First-principles data

crystal, functional, remark, result
InGaSb2(100) [zincblende (110)] on top of gallium phosphide (110), r2SCAN+rVV10, -, work of separation 0.72 J/m²; shortest distance across 2.55 Å; interface dipole -0.40 eV
Fm-3m Na2O(111) on R-3m Al4C3(0001), r2SCAN+rVV10, -, work of separation 0.543 J/m²; shortest distance across 1.89 Å; interface dipole -2.68 eV
Pnma Ni2Si(101) on P63/mmc Sr(0001), r2SCAN+rVV10, -, work of separation 2.29 J/m²; shortest distance across 2.69 Å; contact potential 2.19 eV
YGe3(010) on top of TaNi3(010), r2SCAN+rVV10, -, work of separation 4.48 J/m²; shortest distance across 2.21 Å; contact potential 0.167 eV
cadmium(0001)/zirconium nitride (001), r2SCAN+rVV10, -, work of separation 1.31 J/m²; work of adhesion (at most twice the metal's surface energy) 0.92 J/m²; contact angle 0 degrees
tetragonal yttrium disilicide (001) on top of zinc selenide (100), r2SCAN+rVV10, this method failed a lab check: work of separation, work of separation 1.43 J/m²
beryllium(0001)/tetragonal zirconia-structured zirconia(101), r2SCAN+rVV10, this method failed its lab check, work of separation 1.30 J/m²; work of adhesion (at most twice the metal's surface energy) 1.30 J/m²; contact angle 110 degrees
P6222 NbGe2(0001) on P6322 BaAl2O4(0001), r2SCAN+rVV10, this method failed a lab check: work of separation, work of separation 1.80 J/m²
zirconium(10-11) on top of cubic strontium zirconate (110), r2SCAN+rVV10, this method failed a lab check: work of separation, work of separation 2.12 J/m²
P6422 TaSi2(0001) on Pnma PdGe(101), r2SCAN+rVV10, -, work of separation 3.22 J/m²; shortest distance across 2.30 Å; contact potential -0.32 eV
niobium-tin(100) on top of SRO(101), r2SCAN+rVV10, -, work of separation 5.40 J/m²; shortest distance across 1.97 Å; contact potential -1.10 eV
Pd2Ge(10-10) on top of calcium fluoride (111), r2SCAN+rVV10, this method failed a lab check: work of separation, work of separation 0.45 J/m²
HoRh(111) on top of monoclinic molybdenum dioxide (010), r2SCAN+rVV10, -, work of separation 2.45 J/m²; shortest distance across 2.07 Å; contact potential -2.08 eV
Sr3GeO(100) on top of indium phosphide (110), r2SCAN+rVV10, -, work of separation 1.30 J/m²; shortest distance across 2.57 Å
LaZn5(10-10) on top of zirconium monosilicide (111), r2SCAN+rVV10, -, work of separation 2.30 J/m²; shortest distance across 2.32 Å; contact potential -0.19 eV
lead(111)/Ta-terminated ditantalum nitride (10−11), r2SCAN+rVV10, -, work of separation 2.63 J/m²; work of adhesion (at most twice the metal's surface energy) 0.93 J/m²; contact angle 0 degrees; spacing 1.73 Å